| formula | space group | method | result |
|---|---|---|---|
| monoclinic TlCoFe2Te3 | No. 11 | r2SCAN | net magnetic moment 7.09 μB per formula unit |
| monoclinic V2Te3 | No. 12 | r²SCAN+rVV10 | magnetic moment 4.03 μB per formula unit |
| orthorhombic NiGaS2 | No. 24 | r2SCAN | net magnetic moment per formula unit 1.0 μB |
| orthorhombic BaCu(PO4)Cl | No. 19 | r2SCAN | total magnetic moment per formula unit 0.00 μB |